Computed values

## Hf$_{2}$Pt$_{2}$Au (space group P4/mbm)
r²SCAN results
interband ε$_{2}$ at 3 eV: 13
interband ε$_{2}$ at 5 eV: 10

## Ca$_{2}$Mg$_{5}$Ag$_{4}$ (space group Fmmm)
r²SCAN results
interband ε$_{2}$ at 3 eV: 4.6
interband ε$_{2}$ at 5 eV: 2.7

## CaRu2Si2 (space group I4/mmm)
r²SCAN results
interband ε$_{2}$ at 0.5 eV: 16
interband ε$_{2}$ at 0.75 eV: 30
interband ε$_{2}$ at 1 eV: 41
interband ε$_{2}$ at 1.25 eV: 31
interband ε$_{2}$ at 1.5 eV: 20
interband ε$_{2}$ at 2 eV: 15

## La$_{2}$PdPtZn (space group P2$_{1}$/m)
r²SCAN results
interband ε$_{2}$ at 0.5 eV: 84
interband ε$_{2}$ at 0.75 eV: 52
interband ε$_{2}$ at 1 eV: 37
interband ε$_{2}$ at 1.25 eV: 26
interband ε$_{2}$ at 1.5 eV: 19
interband ε$_{2}$ at 2 eV: 11

## La6Pd5Pt (space group Immm)
r²SCAN results
interband ε$_{2}$ at 3 eV: 8.5
interband ε$_{2}$ at 5 eV: 11

## Fe$_{3}$Co$_{5}$ (space group Im-3m)
r²SCAN results
interband ε$_{2}$ at 0.5 eV: 20
interband ε$_{2}$ at 0.75 eV: 23
interband ε$_{2}$ at 1 eV: 9.9
interband ε$_{2}$ at 1.25 eV: 10
interband ε$_{2}$ at 1.5 eV: 13
interband ε$_{2}$ at 2 eV: 16

## TmCuSn (space group P6$_{3}$/mmc)
r²SCAN results
interband ε$_{2}$ at 3 eV: 10
interband ε$_{2}$ at 5 eV: 9.6

## La$_{3}$Cu$_{2}$In$_{3}$ (space group C2/m)
r²SCAN results
interband ε$_{2}$ at 3 eV: 9.3
interband ε$_{2}$ at 5 eV: 7.3

## Hf2NiRh5 (space group Pbam)
r²SCAN results
interband ε$_{2}$ at 0.5 eV: 45
interband ε$_{2}$ at 0.75 eV: 49
interband ε$_{2}$ at 1 eV: 48
interband ε$_{2}$ at 1.25 eV: 42
interband ε$_{2}$ at 1.5 eV: 31
interband ε$_{2}$ at 2 eV: 13

## SrPd$_{3}$B (space group I4mm)
r²SCAN results
interband ε$_{2}$ at 0.5 eV: 1.4
interband ε$_{2}$ at 0.75 eV: 13
interband ε$_{2}$ at 1 eV: 23
interband ε$_{2}$ at 1.25 eV: 31
interband ε$_{2}$ at 1.5 eV: 20
interband ε$_{2}$ at 2 eV: 21

## Mg$_{2}$Ru$_{5}$AlP$_{2}$ (space group P4/mbm)
r²SCAN results
interband ε$_{2}$ at 0.5 eV: 69
interband ε$_{2}$ at 0.75 eV: 26
interband ε$_{2}$ at 1 eV: 19
interband ε$_{2}$ at 1.25 eV: 16
interband ε$_{2}$ at 1.5 eV: 14
interband ε$_{2}$ at 2 eV: 13

## V$_{4}$MnFe$_{3}$ (space group P4/mmm)
r²SCAN results
interband ε$_{2}$ at 0.5 eV: 119
interband ε$_{2}$ at 0.75 eV: 41
interband ε$_{2}$ at 1 eV: 22
interband ε$_{2}$ at 1.25 eV: 21
interband ε$_{2}$ at 1.5 eV: 21
interband ε$_{2}$ at 2 eV: 17